Computed values

1. C13H10N4O5 (#5), pressure: 0.5 GPa: LDA calculated electronic band gap 1.77 eV
2. CeP6N12H4 (#42): HSE06 calculated electronic band gap 0.17 eV
3. MgNi3Ga2 (#191): r2SCAN calculated electronic band gap 0.00 eV
4. SiBr4 (#217), pressure: 2 GPa: TASK calculated electronic band gap 5.51 eV
5. AgC4PN4F2 (#57): r2SCAN calculated electronic band gap 4.06 eV
6. Ti2NiPdSn2 (#6): HSE06 calculated electronic band gap 0.44 eV
7. Zr2TaB6 (#191): r2SCAN calculated electronic band gap 0.00 eV
8. AgNb3O8 (#8): HSE06 calculated electronic band gap 3.21 eV
9. Pd3Pt3AlIn (C2/m): optB86b-vdW calculated electronic band gap 0.00 eV
10. Sn4TeSeS2 (#10): HSE06 calculated electronic band gap 0.00 eV
11. Au4SnSb (C2/m): PBEsol calculated electronic band gap 0.00 eV
12. Pb3ZrTi2O9 (#8): GW (G0W0@r2SCAN) calculated electronic band gap 3.83 eV
13. BaSr2Mg (#99): r2SCAN calculated electronic band gap 0.00 eV
14. sulvanite-type Cu3VSe4: an optimally tuned hybrid with spin-orbit coupling calculated electronic band gap 1.80 eV
15. Cs3Ce2AgS6 (#12): HSE06 calculated electronic band gap 1.82 eV
16. C20H28Br2N8 (#2): r2SCAN+rVV10 calculated electronic band gap 3.09 eV
17. Al4P3As (#160), (0001) plane strained biaxially by -1.5%, remaining dimensions unchanged: RS-DDH calculated electronic band gap 1.98 eV
18. SrAcCoO4 (#40): HSE06 calculated electronic band gap 0.00 eV
19. Cs3K3Pd2PtC6 (#8): HSE06 calculated electronic band gap 2.24 eV
20. Sc4Ag4AlGa3 (#44): HSE06 calculated electronic band gap 0.00 eV
21. Zr2Ti2BiSb (#107): HSE06 calculated electronic band gap 0.00 eV
22. K2Sc2P2O (I4/mmm): HSE06 calculated electronic band gap 0.62 eV
23. Nb3CoNi2Si3 (#156): PBEsol calculated electronic band gap 0.00 eV
24. CuGaSeS (#9): HSE06 calculated electronic band gap 1.74 eV [experiment: CuGaSeS (I-42d): optical gap 1.92 eV (temperature not clearly stated, probably 77 K, absorption)]